Computed values

Compound  Symmetry  Method  Result
Ge4SeSTe2  I-4  DFT-r2SCAN  cell volume V (16 atoms) 426.9 Å³; volume per atom 26.68 Å³
SrMg24Zn3Ni4O32  I4/mmm  r²SCAN+U  cell volume V (128 atoms) 1230 Å³; volume per atom 9.610 Å³
ZnMg$_2$O$_3$  P6$_3$/mmc  rigid-ion Morse (force field)  cell volume V (Z = 2) 133.3 Å³
LiNaB$_2$O$_4$  P2$_1$/c  DFT-r2SCAN  cell volume V 313.6 Å³; number of atoms in the cell 32